DFT results

Ag3FeNi2O6 in C2/m; PBE+U; unit cell volume (Z = 2) 275.5 Å³
RbLi2ScSb2 in P-3m1; r2SCAN+rVV10; unit cell volume 159.8 Å³; number of atoms in the cell 6